Calculated properties

With r²SCAN, we obtain for FeMnLaC$_2$ [I$\bar{4}$m2, tetragonal] a Mn quadrupolar coupling magnitude of 33.1 MHz, a Mn NQR frequency ν$_{NQR}$ (highest line) of 9.92 MHz, a zz component of the Fe electric-field-gradient tensor in its principal axis system of 0.26 ×10²¹ V/m², an EFG asymmetry (Fe) of 0.00, a zz component of the C electric-field-gradient tensor in its principal axis system of -0.47 ×10²¹ V/m² and an EFG asymmetry (C) of 0.98. With r²SCAN, we obtain for Ir$_3$RuHf$_4$ [I4/mmm, tetragonal] a Hf quadrupolar coupling magnitude of 718 MHz, a Hf NQR frequency ν$_{NQR}$ (highest line) of 138 MHz and an EFG asymmetry (Ru) of 0.00. With r²SCAN+U, we obtain for V$_2$CuO$_6$ [C2/c, monoclinic] a V quadrupolar coupling magnitude of 3.63 MHz and a V NQR frequency ν$_{NQR}$ (highest line) of 0.695 MHz. With r²SCAN+U, we obtain for Sr2CrF8 [C2/m] a Cr quadrupolar coupling magnitude of 29.6 MHz and a Cr NQR frequency ν$_{NQR}$ (highest line) of 16.4 MHz. Calculations on In$_3$Au$_2$CuLa$_3$ [P$\bar{6}$2m, hexagonal] with r²SCAN yield an In quadrupolar coupling magnitude of 108 MHz and an In NQR frequency ν$_{NQR}$ (highest line) of 17.9 MHz. Calculations on Pt$_5$Pd$_2$Mn [I4/mmm, tetragonal] with r²SCAN yield a Pd quadrupolar coupling magnitude of 2.14 MHz and a Pd NQR frequency ν$_{NQR}$ (highest line) of 0.641 MHz. With r²SCAN+U+rVV10, we obtain for Cs2RbMn3Cl9 [R-3m] a Rb quadrupolar coupling magnitude of 1.87 MHz and a Rb NQR frequency ν$_{NQR}$ (highest line) of 0.934 MHz. With r²SCAN, we obtain for ScTiSi2 [Amm2] a Ti quadrupolar coupling magnitude of 4.74 MHz and a Ti NQR frequency ν$_{NQR}$ (highest line) of 0.963 MHz.